First-principles data

compound, space group, theory, remark, total spin moment [μB per formula unit]
rhombohedral Ga3Co4Mn, R-3m, HSE06 hybrid DFT, "doubtful: the run may have ended in a false, metastable or unconverged electronic or spin state; other calculations of this phase find no net moment", 10.66